According to mBEEF, tetragonal Hf4CoAl in I422, No. 97 has a calculated electronic band gap of 0.00 eV.
According to SCAN, ScInN2 in Pmmn has a calculated direct band gap of 2.381 eV.
At the r2SCAN level, orthorhombic Rb4ZrTiAs4 in I222, No. 23 (on the lattice of Rb4ZrTiSb4) shows a Debye temperature from elastic constants of 129.1 K.
At the r2SCAN+rVV10 level, rhombohedral TlBr3 (thallic bromide) in R-3, No. 148 shows a V/N of 32.0 Å³/atom.
According to r2SCAN, rhombohedral Sc4Ni2PtCu in R-3m, No. 166 has a R(450 nm) of 32 %, a R(550 nm) of 38 %, a R(633 nm) of 45 % and a R(650 nm) of 49 %.
According to r2SCAN, alpha-ZrSi in Pnma (at 300 K) has a cubic anharmonic force as a percentage of the harmonic force at classical thermal displacements of 13, a percent of heat-carrying phonon scattering due to four-phonon processes of 2 and a Wigner coherence term as a percentage of total κL of 0.00.
According to r2SCAN+U+rVV10, tetragonal Cs3MnBr5 in I4/mcm, No. 140 has a ratio of bulk to shear moduli (K/G) of 1.73, a longitudinal sound velocity vL of 2.46 km/s, a shear-wave speed cs of 1.40 km/s, an average sound speed v_avg of 1.56 km/s, a TD of 138 K and a minimum lattice contribution to the thermal conductivity of 0.26 W m⁻¹ K⁻¹.
At the PBEsol level, In2S3 in R-3c (+1% uniaxial strain along [11-20]) shows a CBM effective mass of 0.07 m₀.
At the r2SCAN level, antiperovskite Mn3PtN in Pm-3m shows an absolute value of eQV_zz/h at the nitrogen nucleus of 0.454 MHz and a highest zero-field quadrupole resonance frequency of the N nuclei of 0.340 MHz.
At the WC level, Nb4CuSn in I422 shows a DOS within ~0.2 eV of EF of 0.812 states/eV per atom.
At the PBEsol level, rhombohedral KLaO2 in R-3m, No. 166 (at 7.5 GPa) shows a lowest optical-branch frequency at the BZ center (negative for an imaginary mode) of 117.1 cm-1, a mean phonon thermal conductivity κph at a temperature of 300 K of 8.197 W m⁻¹ K⁻¹, a lattice contribution to the thermal conductivity normal to the c axis at 300 K of 9.550 W m⁻¹ K⁻¹, a lattice thermal conductivity parallel to c (300 K) of 5.492 W m⁻¹ K⁻¹ and a directionally averaged lattice thermal conductivity at 300 K without isotope scattering of 8.233 W m⁻¹ K⁻¹.
According to r2SCAN, tetragonal MgPtTeO6 in P4_2nm, No. 102 (at 300 K) has a lattice heat conductivity of 28 W m⁻¹ K⁻¹, a lattice contribution to thermal conductivity in the isotopically pure limit of 28 W m⁻¹ K⁻¹, a lattice thermal conductivity κL for 100 nm grains of 13 W m⁻¹ K⁻¹, a lattice thermal diffusivity of 10 mm²/s, an isochoric heat capacity per unit volume of 2.70 MJ/(m³ K) and a heat-capacity-weighted anharmonic phonon linewidth as a percentage of frequency of 0.68.
According to AM05, the (110) facet of cubic Sr2HgGe in Fm-3m, No. 225 (5.5 Å film) has a surface electron affinity (EA) of 1.65 eV.
According to r2SCAN, hexagonal HfZr8 in P6/mmm, No. 191 has a ΔHf of -0.01 eV per atom.
According to r2SCAN+rVV10, triclinic C15H11F2NO in P-1, No. 2 has an average atomic basin volume of carbon from Bader analysis of 9.9 Å^3, an average atomic basin volume of hydrogen from Bader analysis of 6.0 Å^3, an average atomic basin volume of oxygen from Bader analysis of 18.0 Å^3, an average atomic basin volume of nitrogen from Bader analysis of 13.4 Å^3 and an average atomic basin volume of fluorine from Bader analysis of 15.5 Å^3.
According to r2SCAN+rVV10, monoclinic CH6Cl6N3Sb in P2_1/c, No. 14 has a shortest N–H bond length of 1.01 Å, a shortest C–N bond length of 1.33 Å and a shortest Sb–Cl bond length of 2.38 Å.
According to PET-MAD-S 1.6 (machine-learned potential), hexagonal Pd2S in P6_3/mmc, No. 194 has a C44 of 47.70 GPa, a Poisson's ratio (Hill) of 0.403, a polycrystalline longitudinal sound velocity of 4.663 km/s, a polycrystalline transverse sound velocity of 1.882 km/s and a Debye temperature from elastic constants of 252.2 K.
According to PET-MAD-S 1.6 (machine-learned potential), orthorhombic Rb2AuI in Cmcm, No. 63 has a lowest optical-branch frequency at the BZ center (negative for an imaginary mode) of 20.69 cm-1.
According to r2SCAN, the (100) facet of orthorhombic tin(II) tungstate (top layer 2 O, then 2 O and W, from the bulk band edges) has a surface electron affinity (EA) of 4.39 eV.
At the r2SCAN level, Sc6Au5 in Immm shows a wavelength at the reflectance minimum of 510 nm and a reflectance at the dip of 29 %.
At the r2SCAN+D3(BJ) level, GaBiSe in P21/m shows a calculated electronic band gap of 0.66 eV.
At the PBEsol level, the (110) facet of tetragonal Zr4In2N in I4_1/amd, No. 141 (7.8 Å film) shows a DOS within ~0.2 eV of EF of 1.012 states/eV per atom.
According to r2SCAN+rVV10, a-In-Ga-Zn-O (cation ratio In:Ga:Zn = 46:27:27) (remark: a learned potential made the glass; this method failed its lab check; its conductivities tend to be low) has an Allen–Feldman thermal conductivity κAF at T = 100 K of 0.459 W m⁻¹ K⁻¹, an Allen–Feldman thermal conductivity κAF at T = 150 K of 0.597 W m⁻¹ K⁻¹, an Allen–Feldman thermal conductivity κAF at T = 200 K of 0.689 W m⁻¹ K⁻¹, an Allen–Feldman thermal conductivity κAF at T = 250 K of 0.752 W m⁻¹ K⁻¹, an Allen–Feldman thermal conductivity κAF at T = 400 K of 0.846 W m⁻¹ K⁻¹ and an Allen–Feldman thermal conductivity κAF at T = 500 K of 0.874 W m⁻¹ K⁻¹.
At the r2SCAN+rVV10 level, triclinic C16H16O4S in P-1, No. 2 shows a density of states effective mass for electrons of 13 m₀, an effective density of states in the conduction band at 300 K of 1.2e+21 cm⁻³, an energy separation to the next conduction band of 0.03 eV, a hole effective mass of 5.8 m₀, a hole density-of-states effective mass of 5.3 m₀ and an effective valence band density of states (300 K) of 3.1e+20 cm⁻³.